According to DFT (PBEsol), monoclinic Mg₃Y₂Co₂ (C2/m) has a lattice parameter a of 10.00 Å, a lattice parameter b of 4.106 Å, a c-axis length of 6.913 Å, a density of 4.363 g/cc, an average nearest-neighbor distance of 2.599 Å and a β (conventional cell) of 98.78 degrees.

According to r2SCAN+U shifted to the HSE06 gap, monoclinic Li₂CdUCl₈ (P2/m) has a long-wavelength refractive index of 1.78, an electronic dielectric constant of 3.18, a refractive index at 589 nm of 1.82, a long-wavelength birefringence of 0.060, a birefringence Δn at 589 nm of 0.068 and a V-number of 32.